Computed values

- PdNiMnSe6 in P312, no. 149: LDA (remark: not the ground state) magnetic moment per formula unit 2.76 μB